Au2SnBi in Pmmn by r2SCAN+rVV10 → energy above hull 0.0 meV/atom, cohesive energy 3.48 eV/atom, states at Fermi level 0.37 per eV per atom, unenhanced Sommerfeld coefficient 3.44 mJ/(mol K²), density 12.53 g/cm³, formation energy with spin-orbit coupling -0.059 eV/atom
Sr2Au3Zn in Fmmm by DFT (r2SCAN) → energy above hull 1 meV/atom, cohesive energy 3.27 eV/atom, states at Fermi level 0.52 per eV per atom, unenhanced Sommerfeld coefficient 7.38 mJ/(mol K²), density 9.13 g/cm³, formation energy with spin-orbit coupling -0.715 eV/atom
SrIrRhB2 in F222, superlattice, 1/1 stacking by PBEsol+DMFT → electronic heat capacity coefficient γ 2.435 mJ/(mol K²)
Hf2RuPt5 in Pbam by DFT (r2SCAN) → energy above hull 7 meV/atom, cohesive energy 6.95 eV/atom, states at Fermi level 0.56 per eV per atom, unenhanced Sommerfeld coefficient 10.56 mJ/(mol K²), density 18.78 g/cm³, formation energy with spin-orbit coupling -1.005 eV/atom
MgTiPt2 in P4/mmm by DFT (r2SCAN) → energy above hull 0.0 meV/atom, cohesive energy 5.41 eV/atom, states at Fermi level 0.36 per eV per atom, unenhanced Sommerfeld coefficient 3.40 mJ/(mol K²), density 12.41 g/cm³, formation energy with spin-orbit coupling -0.950 eV/atom
Hf2Ir2Co2InGa in P-4m2 by PBEsol+DMFT → electronic heat capacity coefficient γ 47.552 mJ/(mol K²)
RuRh6Pt5 in Immm by DFT (r2SCAN) → energy above hull 7 meV/atom, cohesive energy 5.64 eV/atom, states at Fermi level 1.41 per eV per atom, unenhanced Sommerfeld coefficient 40.0 mJ/(mol K²), density 16.35 g/cm³, formation energy with spin-orbit coupling -0.033 eV/atom
MgHfRhIn in P4mm by DFT (r2SCAN) → energy above hull 45 meV/atom, cohesive energy 4.51 eV/atom, states at Fermi level 0.33 per eV per atom, unenhanced Sommerfeld coefficient 3.08 mJ/(mol K²), density 9.26 g/cm³, formation energy with spin-orbit coupling -0.532 eV/atom